First-principles data

According to r2SCAN, TaMn2B4 (Immm) has a minimum B–B interatomic distance of 1.79 Å, a first-neighbor distance r(Mn–B) of 2.16 Å and a first-neighbor distance r(Ta–B) of 2.37 Å.

At the r2SCAN level, Ca10F2O24P3V3 (#174) shows a first-neighbor distance r(P–O) of 1.53 Å, a first-neighbor distance r(V–O) of 1.69 Å, a first-neighbor distance r(Ca–F) of 2.30 Å and a first-neighbor distance r(Ca–O) of 2.31 Å.

At the r²SCAN+rVV10 level, BiLa3NP (#11) shows a first-neighbor distance r(La–N) of 2.24 Å, a first-neighbor distance r(La–P) of 2.86 Å and a first-neighbor distance r(La–Bi) of 3.28 Å.

According to r2SCAN, Pb5Sc6 (#72) has a first-neighbor distance r(Sc–Pb) of 2.87 Å.

At the r2SCAN level, Co2Hf6Ir (#71) shows a first-neighbor distance r(Hf–Co) of 2.46 Å and a first-neighbor distance r(Hf–Ir) of 2.71 Å.

According to r2SCAN, AlH2O10P3 (#14) has a first-neighbor distance r(H–O) of 0.98 Å, a first-neighbor distance r(P–O) of 1.49 Å and a first-neighbor distance r(Al–O) of 1.84 Å.

At the r²SCAN+rVV10 level, AgHgI3 (#12) shows a first-neighbor distance r(Hg–I) of 2.81 Å and a first-neighbor distance r(Ag–I) of 2.89 Å.

According to r2SCAN, orthorhombic CuO2Sr has a first-neighbor distance r(Cu–O) of 1.90 Å and a first-neighbor distance r(Sr–O) of 2.48 Å.

According to r²SCAN+rVV10, C17H13F3N2O3S (#2) has a first-neighbor distance r(C–H) of 1.07 Å, a minimum C–C interatomic distance of 1.20 Å, a first-neighbor distance r(C–N) of 1.33 Å, a first-neighbor distance r(C–F) of 1.34 Å and a first-neighbor distance r(O–S) of 1.45 Å.

According to r2SCAN, Ba2GeMg4Si3 (#115) has a first-neighbor distance r(Mg–Si) of 2.67 Å, a first-neighbor distance r(Mg–Ge) of 2.75 Å and a first-neighbor distance r(Ba–Mg) of 3.53 Å.

According to r²SCAN+U, Cl8KPb2U (#10) has a first-neighbor distance r(U–Cl) of 2.77 Å, a first-neighbor distance r(Pb–Cl) of 2.81 Å and a first-neighbor distance r(K–Cl) of 3.06 Å.

According to r2SCAN, AsCePd (#194) has a first-neighbor distance r(Pd–As) of 2.53 Å and a first-neighbor distance r(Ce–Pd) of 3.20 Å.

According to r2SCAN, AgGa2Y (#63) has a minimum Ga–Ga interatomic distance of 2.53 Å, a first-neighbor distance r(Ag–Ga) of 2.75 Å and a first-neighbor distance r(Y–Ga) of 3.02 Å.

At the r2SCAN level, monoclinic F6KRb2Sc shows a first-neighbor distance r(Sc–F) of 2.02 Å, a first-neighbor distance r(K–F) of 2.56 Å and a first-neighbor distance r(Rb–F) of 2.83 Å.

According to r2SCAN, CaSiZn (#194) has a first-neighbor distance r(Zn–Si) of 2.42 Å and a first-neighbor distance r(Ca–Zn) of 3.19 Å.

According to r2SCAN, Ba2Cu2O6Rh (#166) has a first-neighbor distance r(Cu–O) of 1.82 Å, a first-neighbor distance r(Rh–O) of 2.00 Å and a first-neighbor distance r(Ba–O) of 2.74 Å.

At the r²SCAN+rVV10 level, Br6Cl2Ga2Ge (#147) shows a first-neighbor distance r(Ga–Cl) of 2.12 Å, a first-neighbor distance r(Ga–Br) of 2.37 Å and a first-neighbor distance r(Ge–Br) of 2.81 Å.

At the r2SCAN level, B2Se4Sr (#9) shows a first-neighbor distance r(B–Se) of 1.92 Å and a first-neighbor distance r(Sr–Se) of 3.19 Å.

According to r2SCAN, Y3Ni2Cu9 (Immm) has a minimum Cu–Cu interatomic distance of 2.40 Å, a first-neighbor distance r(Ni–Cu) of 2.48 Å, a first-neighbor distance r(Y–Cu) of 2.80 Å and a first-neighbor distance r(Y–Ni) of 2.84 Å.

According to r2SCAN, GaSr4Zn (#2) has a minimum Zn–Zn interatomic distance of 2.62 Å and a first-neighbor distance r(Sr–Ga) of 3.23 Å.

According to r2SCAN, AgCLa2Ru (#123) has a first-neighbor distance r(Ru–C) of 1.95 Å, a first-neighbor distance r(La–C) of 2.68 Å and a first-neighbor distance r(La–Ag) of 3.31 Å.

According to r2SCAN, Fe2GeLa2Si (#99) has a first-neighbor distance r(Fe–Si) of 2.44 Å, a first-neighbor distance r(Fe–Ge) of 2.51 Å and a first-neighbor distance r(La–Fe) of 3.07 Å.

According to r2SCAN, Ga3Ge4La2Pd (#115) has a first-neighbor distance r(Ga–Ge) of 2.47 Å, a first-neighbor distance r(Pd–Ge) of 2.60 Å and a first-neighbor distance r(La–Pd) of 3.29 Å.

According to r²SCAN+U+rVV10, KTlMnBr4 (P21/m) has a first-neighbor distance r(Mn–Br) of 2.49 Å, a first-neighbor distance r(K–Br) of 3.28 Å and a first-neighbor distance r(Tl–Br) of 3.30 Å.

According to r²SCAN+U, Ba2LaNpO6 (#14) has a first-neighbor distance r(Np–O) of 2.14 Å, a first-neighbor distance r(La–O) of 2.41 Å and a first-neighbor distance r(Ba–O) of 2.66 Å.

At the r²SCAN+U level, CoO6TeZn2 (#15) shows a first-neighbor distance r(Te–O) of 1.91 Å, a first-neighbor distance r(Zn–O) of 1.92 Å and a first-neighbor distance r(Co–O) of 2.05 Å.

At the r²SCAN+rVV10 level, C14H18N2O4 (#2) shows a first-neighbor distance r(C–H) of 1.08 Å, a first-neighbor distance r(H–N) of 1.12 Å, a first-neighbor distance r(C–O) of 1.25 Å and a minimum C–C interatomic distance of 1.38 Å.

At the r2SCAN level, CoCrPt2 (#139) shows a first-neighbor distance r(Co–Pt) of 2.69 Å and a first-neighbor distance r(Cr–Pt) of 2.69 Å.

At the r2SCAN level, MgPt6Ru (#12) shows a minimum Pt–Pt interatomic distance of 2.76 Å, a first-neighbor distance r(Ru–Pt) of 2.76 Å and a first-neighbor distance r(Mg–Pt) of 2.78 Å.

According to r2SCAN, HfZr5 (#65) has a first-neighbor distance r(Hf–Zr) of 3.18 Å and a minimum Zr–Zr interatomic distance of 3.18 Å.

According to r2SCAN, RbLiHgF4 (P21/m) has a first-neighbor distance r(Li–F) of 1.81 Å, a first-neighbor distance r(Hg–F) of 2.23 Å and a first-neighbor distance r(Rb–F) of 2.65 Å.

According to r2SCAN, CaSeO3 (P21/m) has a first-neighbor distance r(Se–O) of 1.69 Å and a first-neighbor distance r(Ca–O) of 2.48 Å.